Q: What does HSE06 with spin–orbit coupling give for holes in the valence band of rhombohedral caesium cadmium nitrite (CsCd(NO2)3) (R3)?
A: The (PF/τ)_max (300 K) is 25 ×10¹⁰ W/(m K² s), the (PF/τ)_max (600 K) is 44 ×10¹⁰ W/(m K² s) and the (PF/τ)_max (900 K) is 58 ×10¹⁰ W/(m K² s).

Task: estimate the DFT-r2SCAN result for Mg2Ni3In2 (R3m).
Answer: G 51.6 GPa, Young's modulus 132 GPa, Poisson's ratio (μ) 0.28, crystallographic density Dx 6.72 g cm⁻³, bulk modulus 97.9 GPa and universal anisotropic index 0.10

Q: What does DFT-r2SCAN give for hexagonal GdCo4B (gadolinium cobalt boride) (P6/mmm)?
A: The interband contribution to ε2 at 3 eV is 15 and the interband contribution to ε2 at 5 eV is 7.5.

Q: What does DFT-r2SCAN give for M'-holmium orthotantalate (at a temperature of 600 K)?
A: The upper cut-off frequency enclosing 50% of the integrated spectral thermal conductivity κ(ω) is 68 cm-1 and the upper cut-off frequency enclosing 90% of the integrated spectral thermal conductivity κ(ω) is 395 cm-1.

Task: estimate the DFT-r2SCAN result for Sc12C5O (C2/m).
Answer: computed energy gap 0.00 eV

Task: estimate the DFT-r2SCAN result for Ba2Au12Al7 (P-6).
Answer: electronic density of states N(EF) with SO coupling 0.31 per eV per atom

Task: estimate the r2SCAN+rVV10 result for a two-dimensional structure of SrH2S2 (180°-twisted bilayer, H-on-H stacking).
Answer: electron affinity (EA) 1.36 eV

Q: What does r2SCAN+U give for orthorhombic Fe17InO24 (iron indium oxide) (Imm2)?
A: The average electron effective mass is 2.80 mₑ.

Task: estimate the DFT-r2SCAN result for CaMgAgAuGa (C2221).
Answer: D(E) averaged from about 0.2 eV below to about 0.2 eV above EF 0.443 states/eV per atom

Q: What does DFT-r2SCAN give for Sr2PdZn4Ga3 (P-4m2)?
A: The E_f is -0.44 eV/atom.

Task: estimate the r2SCAN+rVV10 result for Bi2Te2Se(0001) (R-3m) on top of tungsten trioxide (001) (P4/nmm).
Answer: ideal work of separation 0.21 J/m^2, smallest cross-interface atomic separation 3.07 angstrom and dipole potential step across the interface -1.15 eV

Task: estimate the DFT-r2SCAN result for Fe2Pd (Fd-3m).
Answer: real part of the relative permittivity at 633 nm 3.3 and ε2 at 633 nm 20